Computed values

Q: What does r2SCAN+rVV10 and r2SCAN give for orthorhombic Sr<sub>3</sub>SnS<sub>4</sub> (space group Pmm2)?
A: The max. thickness-shear k² is 3.8 %, the highest e<sub>31</sub>,f under substrate clamping is 0.47 C m⁻² and the largest energy harvesting figure of merit e<sub>31</sub>,f²/ε is 0.96 GPa.

Q: What does r²SCAN give for monoclinic WO<sub>2</sub>(SeO<sub>3</sub>) (space group Cc)?
A: The max. thickness-shear k² is 30.9 %, the highest e<sub>31</sub>,f under substrate clamping is 1.59 C m⁻² and the largest energy harvesting figure of merit e<sub>31</sub>,f²/ε is 14.4 GPa.

Task: estimate the r2SCAN and HSE06 result for trigonal SrIrTeO<sub>6</sub> (space group P312).
Answer: max. thickness-shear k² 0.3 %, highest e<sub>31</sub>,f under substrate clamping 0.18 C m⁻² and largest energy harvesting figure of merit e<sub>31</sub>,f²/ε 0.32 GPa

Task: estimate the r²SCAN result for Zr3Ni4Sb2As2 (space group I-42m).
Answer: max. thickness-shear k² 0.1 %, highest e<sub>31</sub>,f under substrate clamping 0.16 C m⁻² and largest energy harvesting figure of merit e<sub>31</sub>,f²/ε 0.14 GPa

Q: What does r²SCAN give for monoclinic lithium scandium pyrophosphate (space group P2<sub>1</sub>)?
A: The max. thickness-shear k² is 0.5 %, the highest e<sub>31</sub>,f under substrate clamping is 0.21 C m⁻² and the largest energy harvesting figure of merit e<sub>31</sub>,f²/ε is 0.76 GPa.

Task: estimate the r²SCAN result for hexagonal Nd<sub>3</sub>CuSnS<sub>7</sub> (space group P6<sub>3</sub>).
Answer: max. thickness-shear k² 25.8 %, highest e<sub>31</sub>,f under substrate clamping 1.72 C m⁻² and largest energy harvesting figure of merit e<sub>31</sub>,f²/ε 15.8 GPa

Q: What does r²SCAN give for wurtzite-stannite copper zinc silicon sulfide?
A: The max. thickness-shear k² is 0.5 %, the highest e<sub>31</sub>,f under substrate clamping is 0.19 C m⁻² and the largest energy harvesting figure of merit e<sub>31</sub>,f²/ε is 0.4 GPa.

Task: estimate the r²SCAN result for orthorhombic SmBS<sub>3</sub> (space group Pna2<sub>1</sub>).
Answer: max. thickness-shear k² 2.6 %, highest e<sub>31</sub>,f under substrate clamping 0.32 C m⁻² and largest energy harvesting figure of merit e<sub>31</sub>,f²/ε 0.94 GPa

Q: What does r2SCAN+U and HSE06 give for rhombohedral MnAl<sub>2</sub>TiO<sub>6</sub> (space group R3)?
A: The max. thickness-shear k² is 3.7 %, the highest e<sub>31</sub>,f under substrate clamping is 1.17 C m⁻² and the largest energy harvesting figure of merit e<sub>31</sub>,f²/ε is 10.2 GPa.

Q: What does r2SCAN+rVV10 and r2SCAN give for tetragonal ordered MgTe<sub>0.8</sub>S<sub>0.2</sub> (space group I-4m2)?
A: The max. thickness-shear k² is 3.0 %, the highest e<sub>31</sub>,f under substrate clamping is 0.22 C m⁻² and the largest energy harvesting figure of merit e<sub>31</sub>,f²/ε is 0.7 GPa.

Q: What does r2SCAN and HSE06 give for tetragonal Y<sub>2</sub>MnO<sub>2</sub>Se<sub>2</sub> (space group P-4m2)?
A: The max. thickness-shear k² is 3.6 %, the highest e<sub>31</sub>,f under substrate clamping is 0.49 C m⁻² and the largest energy harvesting figure of merit e<sub>31</sub>,f²/ε is 1.5 GPa.

Task: estimate the r²SCAN result for rhombohedral Ti<sub>2</sub>Ru<sub>3</sub>As<sub>2</sub> (space group R3m).
Answer: max. thickness-shear k² 0.6 %, highest e<sub>31</sub>,f under substrate clamping 0.79 C m⁻² and largest energy harvesting figure of merit e<sub>31</sub>,f²/ε 1.3 GPa